We ran r2SCAN+rVV10 on LiGe₂As₃ (Cmc2₁, #36) and found that its mean atomic volume is 22.8 Å³ per atom.
When Ba4Sr2Ta2O11 (P1) is calculated with DFT-HSE06, the net magnetization is 0.00 μB per atom.
In experiments on MnF2 (P42/mnm), the formation enthalpy is -189 kcal/mol, or -2.73 eV/atom (single crystal, 298 K). When fluorite-type MnF₂ is calculated with DFT-r2SCAN, the heat of formation is -2.86 eV/atom.
When K₂Au₄S₃ (Pmmn, #59) is calculated with DFT-HSE06, the calculated bandgap energy is 2.36 eV.
When rock-salt MgSe is calculated with DFT-r2SCAN, the arithmetic mean of the Voigt and Reuss shear moduli is 46.96 GPa, the aggregate Young's modulus Y (VRH) is 114.2 GPa, the elastic tensor component C11 is 126.0 GPa, the elastic tensor component C12 is 37.66 GPa and the elastic tensor component C44 is 48.90 GPa.
When GaAlO3 (R-3) is calculated with DFT-r2SCAN, the effective hole mass m_h* along the direction of largest mass is 2.42 mₑ, the VB1–VB2 splitting at the VBM is 0.16 eV, the minimum CB to CB+1 separation ΔE_min around the CBM is 2.81 eV and the minimum splitting between the top two valence bands near the VBM is 0.01 eV.
We ran DFT-r2SCAN on KTcO(PO₄) (Fdd2, #43) and found that its net magnetization is 0.00 μB per atom.
When Cd5S2SeTe2 (R3m) is calculated with rSCAN (remark: doubtful: it includes the strain energy of another functional's geometry), the heat of formation is -0.64 eV/atom.
We ran r2SCAN+rVV10 on NH₄VCl₃ (Cmcm, #63) and found that its ρ_calc is 2.36 g/cm3, its decomposition energy ΔE_d (compound minus competing phases) is -4 meV/atom and its cohesive energy is 3.62 eV/atom.
We ran r2SCAN+rVV10 on KTiVO₅ (P2₁/c, #14) and found that its ρ_calc is 3.39 g/cm3, its decomposition energy ΔE_d (compound minus competing phases) is 41 meV/atom and its cohesive energy is 5.96 eV/atom.
We ran r2SCAN+rVV10 on Th₃C₅ (C2, #5) and found that its ρ_calc is 9.55 g/cm3, its decomposition energy ΔE_d (compound minus competing phases) is 18 meV/atom, its cohesive energy is 7.59 eV/atom and its N(E_F) is 0.35 per eV per atom.
When AgHgSBr (P4/mmm, #123) is calculated with DFT-HSE06, the calculated bandgap energy is 2.19 eV.